Calculations on EuCu5 [P6/mmm] with DFT-PBEsol yield an electron-phonon mass enhancement parameter λ of minority-spin carriers of 0.32 and a spin-resolved λtr for the minority channel of 0.34.
With PBEsol with spin–orbit coupling, we obtain for HfCuSi2 [P4/nmm] a total e–ph coupling constant of 0.35, a relative contribution of the three lowest phonon branches to λ of 20 %, a superconducting Tc of 0.14 K, an anisotropic Tc of 0.16 K, a McMillan Tc of 0.17 K and an Allen–Dynes Tc of 0.17 K.